We ran r2SCAN meta-GGA on YAgGa (space group P6̄2m, no. 189) and found that its mean ε2 over 800–2500 nm (interband only, no Drude term) is 27.
When Cu₂Au₃ (space group C2/m, no. 12) is calculated with r2SCAN meta-GGA, the mean ε2 over 800–2500 nm (interband only, no Drude term) is 17.
When VAlB (space group Cmcm, no. 63) is calculated with r2SCAN meta-GGA, the mean ε2 over 800–2500 nm (interband only, no Drude term) is 12.
When MnPd₂Pt₅ (space group I4/mmm, no. 139) is calculated with r2SCAN meta-GGA, the mean ε2 over 800–2500 nm (interband only, no Drude term) is 62.